DFT results

crystal & symmetry & functional & bulk elastic modulus [GPa] \\
\hline
C20H18F4N2NiO6 & P-1 & r2SCAN+rVV10 & 16 \\
orthorhombic Y2ScAlN4 (yttrium scandium aluminum nitride) & Pmmm, orthorhombic & PET-MAD-S 1.6 (machine-learned potential) & 173 \\